DFT results

r²SCAN predicts that FeRh2S4 (Fd-3m) has a cell volume (56 atoms) of 884.9 Å³.